DFT results

Within PBEsol, full-Heusler ZrCo2Ga (Fm-3m) is found to have a total magnetic moment per atom of 0.2 Bohr magnetons per atom.

FeCrSrP₂ (No. 119) was studied in r2SCAN, where its total magnetic moment per atom equals 0.0 Bohr magnetons per atom.

Ni₃TeO₆ (No. 146) was studied in r2SCAN+U, where its total magnetic moment per atom equals 0.0 Bohr magnetons per atom.

Within HSE06, NaYCrTcO6 (P21) (remark: the magnetic order is undecided) is found to have a total magnetic moment per atom of 0.1 Bohr magnetons per atom.

Within r2SCAN, Mg3Ga4Al2Te12 (P1) is found to have a total magnetic moment per atom of 0.0 Bohr magnetons per atom.

AuNa₅O₃ (No. 72) was studied in r2SCAN, where its total magnetic moment per atom equals 0.0 Bohr magnetons per atom.

Within HSE06, Al₂CO (No. 122) is found to have a total magnetic moment per atom of 0.0 Bohr magnetons per atom.

GaAsO4 (I41md) was studied in r2SCAN, where its total magnetic moment per atom equals 0.0 Bohr magnetons per atom.

Within r2SCAN, AlGa₂AgPr (No. 119) is found to have a total magnetic moment per atom of 0.5 Bohr magnetons per atom.

Within r2SCAN, CrMnCo2 (P4/mmm) is found to have a total magnetic moment per atom of 1.8 Bohr magnetons per atom.

CoSiO4 (I-4) was studied in r2SCAN, where its total magnetic moment per atom equals 0.0 Bohr magnetons per atom.

Within r2SCAN, Cs2Ca2TeO6 (R-3) is found to have a total magnetic moment per atom of 0.0 Bohr magnetons per atom.

Be₂Si₃CN₄ (No. 115) was studied in HSE06, where its total magnetic moment per atom equals 0.0 Bohr magnetons per atom.

Within r2SCAN, FeSn (Pmma) is found to have a total magnetic moment per atom of 1.3 Bohr magnetons per atom.

Fe₂Se₃ (No. 12) was studied in r2SCAN+rVV10, where its total magnetic moment per atom equals 0.0 Bohr magnetons per atom.

AuCoZr (No. 63) was studied in r2SCAN, where its total magnetic moment per atom equals 0.0 Bohr magnetons per atom.

AlInO₃ (No. 15) was studied in r2SCAN, where its total magnetic moment per atom equals 0.0 Bohr magnetons per atom.

Cu₂SrF₆ (No. 14) was studied in r2SCAN+rVV10, where its total magnetic moment per atom equals 0.1 Bohr magnetons per atom.

Zn8TeSe7 (F-43m) was studied in HSE06, where its total magnetic moment per atom equals 0.0 Bohr magnetons per atom.

Within HSE06, NbCaO₄ (No. 2) is found to have a total magnetic moment per atom of 0.0 Bohr magnetons per atom.

Within HSE06, MnLiSiO₄ (No. 7) is found to have a total magnetic moment per atom of 0.6 Bohr magnetons per atom.

PuKFr₂Br₆ (No. 225) was studied in r2SCAN+rVV10, where its total magnetic moment per atom equals 0.5 Bohr magnetons per atom.

Within r2SCAN, Mn₂NSe (No. 122) is found to have a total magnetic moment per atom of 0.0 Bohr magnetons per atom.

NiCu₂Pt₅ (No. 166) was studied in r2SCAN, where its total magnetic moment per atom equals 0.2 Bohr magnetons per atom.

CrBe₁₉O₂₀ (No. 115) was studied in r2SCAN+U, where its total magnetic moment per atom equals 0.0 Bohr magnetons per atom.

Mn₂HfC₂ (No. 164) was studied in r2SCAN, where its total magnetic moment per atom equals 0.0 Bohr magnetons per atom.

Rb2NaMnF6 (I4/mmm) was studied in r2SCAN+U (remark: the magnetic order is undecided), where its total magnetic moment per atom equals 0.4 Bohr magnetons per atom.

In₃₁MnO₃₂ (No. 107) was studied in HSEsol (remark: the magnetic order is undecided), where its total magnetic moment per atom equals 0.1 Bohr magnetons per atom.

Mo₂CrTe₆ (No. 12) was studied in r2SCAN+rVV10, where its total magnetic moment per atom equals 0.0 Bohr magnetons per atom.

ZnCaRbF₆ (No. 74) was studied in r2SCAN, where its total magnetic moment per atom equals 0.0 Bohr magnetons per atom.

C12H10N2NiO4 (C2/c) was studied in r2SCAN+rVV10, where its total magnetic moment per atom equals 0.0 Bohr magnetons per atom.

Li4Ni5O10 (P-1) was studied in r2SCAN+U, where its total magnetic moment per atom equals 0.0 Bohr magnetons per atom.